With r2SCAN meta-GGA, we obtain for Mg$_5$Zn$_3$ (space group I4/mcm, #140) a unit cell volume (32 atoms) of 617.6 Å³.

With r2SCAN meta-GGA, we obtain for rock-salt SnTe (space group Fm-3m) a unit cell volume (Z = 4) of 257.6 Å³.

Calculations on SrPd$_4$Pt (space group Cmmm, #65) with DFT (PBEsol) yield a unit cell volume (Z = 2) of 217.6 Å³ and a volume per atom of 18.14 Å³.

Calculations on Hf10MnSb5 (space group I422) with r2SCAN meta-GGA yield a unit cell volume of 672.6 Å³, a number of formula units Z of 2 and a volume per atom of 21.02 Å³.

With r2SCAN meta-GGA, we obtain for SrSn$_2$ (space group R-3m, #166) a unit cell volume (hexagonal axes) of 311.4 Å³, a number of atoms in the cell of 9 and a volume per atom of 34.60 Å³.

With DFT (PBE), we obtain for D019 Mn$_3$Ge a unit cell volume (Z = 2) of 97.12 Å³.

Calculations on In$_3$Se$_4$ (space group C2/m, #12) with r2SCAN meta-GGA yield a unit cell volume (Z = 4) of 788.2 Å³.

Calculations on Na$_2$InBiBr$_6$ (space group R3, #146) with DFT (PBEsol) yield a unit cell volume (hexagonal axes) of 996.3 Å³, a number of atoms in the cell of 30 and a volume per atom of 33.21 Å³.

Calculations on PdCu$_2$Au (space group P4/mmm, #123) with r2SCAN meta-GGA yield a unit cell volume of 55.40 Å³, a number of atoms in the cell of 4 and a volume per atom of 13.85 Å³.

Calculations on ZrSi$_3$C$_4$ (space group Amm2, #38) with DFT (PBEsol) yield a unit cell volume (Z = 2) of 187.8 Å³.

Calculations on SrSnGe (space group P3m1, #156) with DFT (PBEsol) yield a unit cell volume (3 atoms) of 85.11 Å³.

Calculations on SrMg$_2$H$_6$ (space group P4/mmm, #123) with PBE0 yield a unit cell volume of 114.0 Å³ and a number of atoms in the cell of 9.

With DFT (PBEsol), we obtain for ZrS$_2$ (space group Pbca, #61) a unit cell volume of 463.5 Å³ and a number of formula units Z of 8.

Calculations on GeSiO4 (space group P21/c) with DFT (PBEsol) yield a unit cell volume (12 atoms) of 103.4 Å³ and a volume per atom of 8.616 Å³.

With r2SCAN meta-GGA, we obtain for PaCu$_2$In (space group Fm-3m, #225) a unit cell volume of 292.2 Å³ and a number of formula units Z of 4.

With DFT (PBEsol), we obtain for Nb$_3$AlC (space group Cmcm, #63) a unit cell volume of 294.8 Å³ and a number of atoms in the cell of 20.